formula, space group, functional, result
Pb5Hg2Se2Te5, #160, PBEsol, "unit-cell volume (hexagonal axes, Z = 3) 1265 Å³"
MgAl2Se2S2, #81, PBEsol, unit-cell volume (14 atoms) 325.8 Å³
Zn(OH)2, #19, r²SCAN+rVV10, unit-cell volume 205.8 Å³; number of formula units Z 4
SrIn2P2, R-3m, OFR2, "unit-cell volume (hexagonal axes, 15 atoms) 388.2 Å³"
Pd2Zn3, R-3m, r²SCAN+SOC, unit-cell volume (hexagonal axes) 210.7 Å³; number of atoms in the cell 15
Pd5C3Bi, #38, r2SCAN, unit-cell volume 250.0 Å³; number of atoms in the cell 18
Ca2PtCuAl4, #6, PBEsol, unit-cell volume 151.8 Å³; number of atoms in the cell 8; volume per atom 18.97 Å³
B2 SrCd, -, r2SCAN, unit-cell volume (Z = 1) 65.88 Å³